DFT results

According to r²SCAN shifted to the HSE06 gap + SOC, YBiSe$_3$ (R3m) has a refractive index extrapolated to infinite wavelength of 3.43, a high-frequency dielectric constant ε$_∞$ of 11.8, a RI at 589 nm of 3.75, a zero-frequency electronic birefringence Δn(0) of 0.318, a double refraction for 589 nm light of 0.044 and an E$_{onset}$ (direct absorption, α = 1/μm) of 0.79 eV.

According to r²SCAN+rVV10, amorphous Zn80Sn12Hf8 oxide (remark: a learned potential made the glass) has a high-frequency dielectric constant ε$_∞$ of 4.22 and a static relative permittivity of 14.9.

At the r²SCAN level, Y4Ag3Au2 (P-3m1) shows a spectral width of the hyperbolic regime of 0.00 eV and a mean imaginary part of the interband dielectric function from 800 to 2500 nm of 42.

According to r²SCAN, Li$_4$Nd$_3$Ge$_4$ (Immm) has a N(E$_F$) of 0.24 per eV per atom.

At the r²SCAN+rVV10 level, Ba8NiAu2 (C2/m) shows a ⟨V$_{Bader}$⟩(Ba) of 51.1 Å³, a ⟨V$_{Bader}$⟩(Ni) of 38.8 Å³ and a ⟨V$_{Bader}$⟩(Au) of 47.4 Å³.

According to r²SCAN, the 99Ru Mössbauer spectrum of ZrTi$_4$Ru (C2/m) has an isomer shift (IS) at the Ru site relative to Ru metal of 0.18 mm/s, a Ru quadrupole coupling constant of 0.38 mm/s, an electric field gradient V$_{zz}$ at Ru of 4.89 ×10²¹ V/m² and a η$_Q$(Ru) of 0.89.

According to r²SCAN + SOC, hole carriers in Sr$_3$GeS$_4$ (Pmn2$_1$) has a thermopower at 600 K for a doping level of 1e+18 cm⁻³ of 603 uV/K, a thermopower at 600 K for a doping level of 1e+19 cm⁻³ of 405 uV/K, a thermopower at 600 K for a doping level of 1e+20 cm⁻³ of 213 uV/K and a thermopower at 600 K for a doping level of 1e+21 cm⁻³ of 67 uV/K.

According to HSE, Ca$_3$MoO$_6$ (R$\bar{3}$) has a calculated VBM–CBM gap of 4.0 eV.

According to r²SCAN+rVV10, BiSb$_3$ (R$\bar{3}$m) has a Bi 6s orbital occupancy per atom of 1.9, a centre of gravity of the occupied Bi 6s states with respect to the Fermi energy of -11.26 eV, a Bi 6p orbital occupancy per atom of 3.0, a centre of gravity of the occupied Bi 6p states with respect to the Fermi energy of -3.36 eV, a Sb 5s orbital occupancy per atom of 1.8 and a centre of gravity of the occupied Sb 5s states with respect to the Fermi energy of -9.36 eV.

At the r²SCAN+D3(BJ) level, AuC$_2$N$_3$ (Cmcm) shows a formation energy from the elements of 0.4 eV/atom.

According to r²SCAN+rVV10, C2/m CoGe(100) on P63/mmc GaSe(0001) has a minimum atom–atom distance between film and substrate of 2.48 angstrom and an interface dipole of 0.448 eV.

According to r²SCAN, S on P's site next to a vacancy of P in zinc-blende InP (F-43m) (remark: the host may rearrange around S_P–v_P(0)) has a binding energy of the complex (S$_{P}^{•}$ + V$_{P}$′ ⇌ (S$_{P}$-V$_{P}$)$^{×}$, energy cost of separating the pair) of 0.37 eV.

At the HSE level, AuIn (P$\bar{1}$) (remark: doubtful: it includes the strain energy of another functional's geometry) shows a formation energy from the elements of -0.2 eV/atom. Experimentally, AuIn (phase not stated) has a formation enthalpy of -10.8 kcal/mol (298.15 K).

According to r²SCAN, MgRhIrIn (F-43m) has a G-modulus of 85.4 GPa, a tensile modulus of 219 GPa, a transverse contraction ratio of 0.28, a D$_{calc}$ of 11.5 g/cm^3, a B of 170 GPa and a Ranganathan–Ostoja-Starzewski anisotropy index of 0.36.

According to r²SCAN+rVV10 with HSE06 band edges, interstitial H in BaTe2F10 (C2/c) has an E(1+/1-) - E$_{VBM}$ of 3.91 eV and an E$_{CBM}$ - E(1+/1-) of 2.65 eV.

According to r²SCAN+D3(BJ), CH$_3$N$_3$O$_2$S (P$\bar{1}$) (pressure: 1 GPa) has a wavenumber of the lowest-lying optical phonon at the Brillouin zone centre (negative if imaginary) of 52.24 cm-1.